Hg2Zn4SeTe5 in P3m1 by HSE12s => volume 30.0 Å³ per atom